With rev-vdW-DF2, we obtain for Ga2AsSeBr (Cmc21) a density of 4.71 g/cm³ and an energy above competing phases of 16 meV/atom.
With r2SCAN, we obtain for cubic GaOsCoZr (F-43m) a density of 11.54 g/cm³, a cohesive energy of 5.68 eV/atom and a states at Fermi level of 0.08 per eV per atom.
With r2SCAN, we obtain for orthorhombic Eu2CO3F2 (Fmm2) a density of 6.06 g/cm³, an energy above competing phases of 84 meV/atom and a cohesive energy of 5.76 eV/atom.
Calculations on hexagonal MoTaB4 (P6/mmm) with r2SCAN yield a density of 9.93 g/cm³, an energy above competing phases of 129 meV/atom, a cohesive energy of 6.87 eV/atom and a states at Fermi level of 0.36 per eV per atom.
Calculations on orthorhombic KSiBO4 (Pna2_1) with r2SCAN yield a density of 2.81 g/cm³, an energy above competing phases of -1 meV/atom and a cohesive energy of 6.04 eV/atom.
With r2SCAN+rVV10, we obtain for rhombohedral Zn8ClO49N15 (R3) a density of 3.01 g/cm³, an energy above competing phases of 34 meV/atom and a cohesive energy of 3.69 eV/atom.
With PBE, we obtain for tetragonal Ga2MnKAs (P4/nmm) a density of 4.70 g/cm³, an energy above competing phases of 100 meV/atom, a cohesive energy of 2.82 eV/atom and a states at Fermi level of 0.33 per eV per atom.
Calculations on monoclinic HgNaRbCl4 (P2_1) with r2SCAN+rVV10 yield a density of 3.77 g/cm³, an energy above competing phases of 68 meV/atom and a cohesive energy of 2.73 eV/atom.